Computed values

Task: estimate the r2SCAN+SOC result for the Ca<sub>5</sub>Zn<sub>4</sub>Ge (110) surface (P4/mmm) (7.6 Å thick).
Answer: mean density of states in a window of roughly ±0.2 eV centred on E<sub>F</sub> 0.687 states/eV per atom

Q: What does r²SCAN give for Pd<sub>5</sub>Bi (Cmme)?
A: The spectral reflectance R(λ) at 450 nm is 57 %, the spectral reflectance R(λ) at 550 nm is 63 %, the spectral reflectance R(λ) at 633 nm is 65 % and the spectral reflectance R(λ) at 650 nm is 66 %.

Task: estimate the r²SCAN result for TaRh<sub>5</sub>Ga<sub>4</sub> (P4/mmm).
Answer: resistivity–mean free path product along the worst axis 21.8 ×10⁻¹⁶ Ω m²

Q: What does r²SCAN give for SrAlSiH (P3m1)?
A: The elastic tensor component C<sub>11</sub> is 150 GPa, the elastic tensor component C<sub>12</sub> is 39.6 GPa, the elastic tensor component C<sub>13</sub> is 22.3 GPa, the elastic tensor component C<sub>33</sub> is 71.8 GPa, the elastic tensor component C<sub>44</sub> is 42.6 GPa and the elastic tensor component C<sub>14</sub> is -15.1 GPa.

Task: estimate the r2SCAN+rVV10 result for Tl<sub>3</sub>Y<sub>2</sub>SbS<sub>6</sub> (C2/m).
Answer: E(VB) − E(VB−1) 0.53 eV

Task: estimate the r2SCAN+rVV10 result for CaTeO<sub>3</sub>·H<sub>2</sub>O (P2<sub>1</sub>/c).
Answer: average volume per atom 12.3 Å³ per atom

Task: estimate the MACE-MPA-0 (machine-learned potential) result for Lu<sub>2</sub>SnTe (I-42d).
Answer: formation energy -0.42 eV atom⁻¹

Task: estimate the r²SCAN result for V<sub>3</sub>Mo<sub>2</sub>B<sub>6</sub> (Cmmm).
Answer: unscreened Drude ħω_p 4.66 eV, lowest bare plasma energy over all polarisations 4.14 eV, −Re(ε)/Im(ε) at a wavelength of 633 nm 0.08, total solar absorptance of an opaque surface 40 %, light transmittance τ<sub>v</sub> of a 10 nm layer 25 % and hyperbolic bandwidth 0.00 eV

Q: What does r2SCAN+U give for NaCu<sub>2</sub>MnCl<sub>6</sub> (C2/c)?
A: The volume magnetization μ<sub>0M</sub> is 0.21 T and the spin polarization ratio at the Fermi level is 100 %.

Q: What does r2SCAN+rVV10 with HSE06 band edges give for a substitutional sulfur impurity at the oxygen site (S<sub>O</sub>) in Pd(IO<sub>3</sub>)<sub>2</sub> (Pbca) (equilibrated with the material's decomposition phases, lattice site 8c (0.12, 0.68, 0.61))?
A: The energy of defect formation with the Fermi level at the gap centre is 5.93 eV.

Task: estimate the PBEsol result for Sr3Ag2Zn2P4 (P-3m1) (+2.4% biaxial strain in the (10-10) plane, other dimensions held).
Answer: mean density of states in a window of roughly ±0.4 eV centred on E<sub>F</sub> 0.105 states/eV per atom, strain energy E<sub>s</sub> 10.65 meV/atom and average in-plane stress (tensile positive) 3.240 GPa

Q: What does r2SCAN+rVV10 give for C2/c Al2Ge2O7(11-1) on Fm-3m PbS(110)?
A: The ideal work of separation is 0.46 J/m², the shortest interatomic distance across the interface is 2.28 Å and the interface dipole Δ is 1.17 eV.